Calculated properties

When Ca1 Cl12 Mn5 (#12) is calculated with r²SCAN+U+rVV10, the hole mass mh along the layers is 3.2 mₑ, the valence-band density-of-states effective mass is 6.4 mₑ, the effective density of states in the valence band at room temperature is 4.1e+20 cm⁻³, the energy offset ΔE to the next same-spin valence band is 0.00 eV and the energy offset to the valence-band maximum of the other spin channel is 0.02 eV.
When C16H20CoMo6N6O22 (#2) is calculated with r²SCAN+rVV10, the hole mass mh along the layers is 12 mₑ, the valence-band density-of-states effective mass is 8.3 mₑ, the effective density of states in the valence band at room temperature is 6e+20 cm⁻³, the energy offset ΔE to the next same-spin valence band is 0.01 eV and the energy offset to the valence-band maximum of the other spin channel is 0.58 eV.
We ran r²SCAN+U+rVV10 on Br7 Se1 V3 (#8) and found that its hole mass mh along the layers is 6.9 mₑ, its valence-band density-of-states effective mass is 3.6 mₑ, its effective density of states in the valence band at room temperature is 1.7e+20 cm⁻³, its energy offset ΔE to the next same-spin valence band is 0.03 eV and its energy offset to the valence-band maximum of the other spin channel is 0.48 eV.
When C34H30N2NiO12 (P-1) is calculated with r²SCAN+rVV10, the hole mass mh along the layers is 28 mₑ, the valence-band density-of-states effective mass is 6.7 mₑ, the effective density of states in the valence band at room temperature is 4.4e+20 cm⁻³, the energy offset ΔE to the next same-spin valence band is 0.42 eV and the energy offset to the valence-band maximum of the other spin channel is 0.25 eV.